DFT results

HSE run on monoclinic Zn2As2O7 in C2/c, No. 15 finished: calculated smallest direct gap = 4.32 eV, calculated SOC-corrected band gap = 4.19 eV
r2SCAN+rVV10 run on monoclinic Ba2GeBi2 in P21/c, No. 14 finished: calculated smallest direct gap = 0.45 eV, calculated SOC-corrected band gap = 0.16 eV